Simulation summary

crystal, symmetry, functional, cell volume V (Z = 4) [Å³]
Bi1 Br1 Se1, Pnma, r2SCAN, 383.8